Compound  Space group  Method  Remark  Result
BeZnSi2As4  I-4  HSE06 with spin–orbit coupling  -  undoped a-axis Seebeck coefficient at 900 K -103 μV K⁻¹; undoped c-axis Seebeck coefficient at 900 K -102 μV K⁻¹
CaCu2O2  I41/amd  r2SCAN with spin–orbit coupling  -  undoped a-axis Seebeck coefficient at 900 K -844 μV K⁻¹; undoped c-axis Seebeck coefficient at 900 K -891 μV K⁻¹
AuK5P2  P63/mmc, #194  HSE06 with spin–orbit coupling  -  undoped a-axis Seebeck coefficient at 900 K -536 μV K⁻¹
Pd2Ni2Ti2ZrAs4  Pm, #6  r2SCAN with spin–orbit coupling  The undoped crystal's own electrons and holes change the coefficient by 10 μV/K or more up to 10²⁰ per cm³ at 300 K, up to 10²¹ at 600 K and up to 10²¹ at 900 K, and the second set's often at heavier doping and lower temperature too. Those values, of which some even have their sign reversed, hang on the overlap, and on giving electrons and holes the same relaxation time. r2SCAN can close a real gap  undoped Seebeck coefficient along the third-best conducting direction at 300 K -46 μV K⁻¹; undoped Seebeck coefficient along the third-best conducting direction at 600 K -75 μV K⁻¹; undoped Seebeck coefficient along the third-best conducting direction at 900 K -80 μV K⁻¹
beta-ZnP2  P21/c, #14  HSE06 with spin–orbit coupling  -  intrinsic thermopower along the most conductive direction at 900 K -49 μV K⁻¹; Seebeck coefficient α without doping (second most conductive axis, T = 900 K) 385 μV K⁻¹; undoped Seebeck coefficient along the third-best conducting direction at 900 K -174 μV K⁻¹
RhGa3  P42/mnm  r2SCAN with spin–orbit coupling  The undoped crystal's own electrons and holes change the coefficient by 10 μV/K or more up to 10²¹ per cm³ at 300 K, up to 10²¹ at 600 K and up to 10²¹ at 900 K, and the second set's often at heavier doping and lower temperature too. Those values, of which some even have their sign reversed, hang on the overlap, and on giving electrons and holes the same relaxation time. HSE06 gives these bands no gap  intrinsic thermopower at 300 K 2 μV K⁻¹; intrinsic thermopower at 600 K -1 μV K⁻¹; intrinsic thermopower at 900 K -11 μV K⁻¹
PtAlTaO6  P42nm  r2SCAN with spin–orbit coupling  -  undoped a-axis Seebeck coefficient at 900 K -652 μV K⁻¹; undoped c-axis Seebeck coefficient at 900 K -799 μV K⁻¹
Sr2ZnAsP  Cmc21  HSE06 with spin–orbit coupling  -  intrinsic thermopower at 900 K -288 μV K⁻¹
PbCa3H2  Cmcm, #63  HSE06 with spin–orbit coupling  -  intrinsic thermopower at 300 K -75 μV K⁻¹; intrinsic thermopower at 600 K -89 μV K⁻¹; intrinsic thermopower at 900 K -117 μV K⁻¹
ZrCuKSe3  Cmcm, #63  r2SCAN with spin–orbit coupling  The undoped crystal's own electrons and holes change the coefficient by 10 μV/K or more up to 10¹⁹ per cm³ at 600 K and up to 10¹⁹ at 900 K, and the second set's often at heavier doping and lower temperature too. Those values hang on the gap, and on giving electrons and holes the same relaxation time. r2SCAN usually makes a gap too narrow. HSE06 gives these bands a gap of 0.96 eV  intrinsic thermopower at 300 K 146 μV K⁻¹; intrinsic thermopower at 600 K 44 μV K⁻¹; intrinsic thermopower at 900 K 13 μV K⁻¹
chalcopyrite CdSiAs2  I-42d  r2SCAN with spin–orbit coupling  -  undoped a-axis Seebeck coefficient at 600 K -604 μV K⁻¹; undoped a-axis Seebeck coefficient at 900 K -412 μV K⁻¹; undoped c-axis Seebeck coefficient at 600 K -527 μV K⁻¹; undoped c-axis Seebeck coefficient at 900 K -388 μV K⁻¹
BaYCuTe2S  Cmcm  HSE06 with spin–orbit coupling  -  undoped a-axis Seebeck coefficient at 600 K -145 μV K⁻¹; undoped a-axis Seebeck coefficient at 900 K -119 μV K⁻¹; b-axis Seebeck coefficient α_b (undoped, T = 600 K) -63 μV K⁻¹; b-axis Seebeck coefficient α_b (undoped, T = 900 K) -23 μV K⁻¹; undoped c-axis Seebeck coefficient at 600 K -452 μV K⁻¹; undoped c-axis Seebeck coefficient at 900 K -366 μV K⁻¹
ZnHg2Se3  Cc, #9  r2SCAN with spin–orbit coupling  The undoped crystal's own electrons and holes change the coefficient by 10 μV/K or more up to 10¹⁹ per cm³ at 300 K, up to 10²⁰ at 600 K and up to 10²⁰ at 900 K, and the second set's often at heavier doping and lower temperature too. Those values, of which some even have their sign reversed, hang on the gap, and on giving electrons and holes the same relaxation time. r2SCAN usually makes a gap too narrow. HSE06 gives these bands a gap of 0.47 eV  intrinsic thermopower along the most conductive direction at 300 K -71 μV K⁻¹; intrinsic thermopower along the most conductive direction at 600 K -70 μV K⁻¹; intrinsic thermopower along the most conductive direction at 900 K -67 μV K⁻¹; Seebeck coefficient α without doping (second most conductive axis, T = 300 K) -72 μV K⁻¹; Seebeck coefficient α without doping (second most conductive axis, T = 600 K) -81 μV K⁻¹; Seebeck coefficient α without doping (second most conductive axis, T = 900 K) -79 μV K⁻¹
PdBaNaH3  P63/mmc, #194  r2SCAN with spin–orbit coupling  -  intrinsic thermopower at 900 K -378 μV K⁻¹
C  R-3m, #166  r2SCAN with spin–orbit coupling  The undoped crystal's own electrons and holes change the coefficient by 10 μV/K or more up to 10²⁰ per cm³ at 300 K, up to 10²⁰ at 600 K and up to 10²⁰ at 900 K, and the second set's often at heavier doping and lower temperature too. Those values, of which some even have their sign reversed, hang on the overlap, and on giving electrons and holes the same relaxation time. r2SCAN can close a real gap. HSE06 gives these bands no gap  undoped a-axis Seebeck coefficient at 300 K -5 μV K⁻¹; undoped a-axis Seebeck coefficient at 600 K -5 μV K⁻¹; undoped a-axis Seebeck coefficient at 900 K -3 μV K⁻¹; undoped c-axis Seebeck coefficient at 300 K 13 μV K⁻¹; undoped c-axis Seebeck coefficient at 600 K 19 μV K⁻¹; undoped c-axis Seebeck coefficient at 900 K 26 μV K⁻¹
Ca2Ba2Sb2S  I4/mmm, #139  HSE06 with spin–orbit coupling  -  undoped a-axis Seebeck coefficient at 600 K -146 μV K⁻¹; undoped a-axis Seebeck coefficient at 900 K -153 μV K⁻¹
α-HgS  -  r2SCAN with spin–orbit coupling  -  undoped a-axis Seebeck coefficient at 900 K -388 μV K⁻¹; undoped c-axis Seebeck coefficient at 900 K -833 μV K⁻¹
OsGe2  C2/m, #12  HSE06 with spin–orbit coupling  -  undoped Seebeck coefficient along the third-best conducting direction at 300 K -191 μV K⁻¹; undoped Seebeck coefficient along the third-best conducting direction at 600 K -129 μV K⁻¹; undoped Seebeck coefficient along the third-best conducting direction at 900 K -96 μV K⁻¹
PtGeSe  Pca21, #29  HSE06 with spin–orbit coupling  -  intrinsic thermopower at 600 K -192 μV K⁻¹; intrinsic thermopower at 900 K -130 μV K⁻¹
CuPt-ordered In0.5Ga0.5P  R3m, #160  r2SCAN with spin–orbit coupling  -  intrinsic thermopower at 600 K -502 μV K⁻¹; intrinsic thermopower at 900 K -315 μV K⁻¹
NiNbAs  Pnma, #62  HSE06 with spin–orbit coupling  -  undoped c-axis Seebeck coefficient at 300 K 25 μV K⁻¹; undoped c-axis Seebeck coefficient at 600 K 30 μV K⁻¹; undoped c-axis Seebeck coefficient at 900 K 25 μV K⁻¹
Hf2ZrPd4Sb4  I-42m  HSE06 with spin–orbit coupling  -  undoped a-axis Seebeck coefficient at 600 K 106 μV K⁻¹; undoped a-axis Seebeck coefficient at 900 K 65 μV K⁻¹; undoped c-axis Seebeck coefficient at 600 K -118 μV K⁻¹; undoped c-axis Seebeck coefficient at 900 K -107 μV K⁻¹
K2S5  P212121, #19  r2SCAN with spin–orbit coupling  -  undoped a-axis Seebeck coefficient at 900 K -184 μV K⁻¹; b-axis Seebeck coefficient α_b (undoped, T = 900 K) -635 μV K⁻¹; undoped c-axis Seebeck coefficient at 900 K -1091 μV K⁻¹
ordered AgGaTe1.5S0.5  C2, #5  r2SCAN with spin–orbit coupling  The undoped crystal's own electrons and holes change the coefficient by 10 μV/K or more up to 10¹⁸ per cm³ at 900 K, and the second set's often at heavier doping and lower temperature too. Those values hang on the gap, and on giving electrons and holes the same relaxation time. r2SCAN usually makes a gap too narrow. HSE06 gives these bands a gap of 1.32 eV  intrinsic thermopower at 600 K -485 μV K⁻¹; intrinsic thermopower at 900 K -345 μV K⁻¹